{"formula": "double perovskite barium gadolinium niobate", "sg": "I4/m", "xc": "r²SCAN", "electron mass m* in the basal (ab) plane [m_0]": 0.99, "conduction-band effective mass along c [m_0]": 0.49}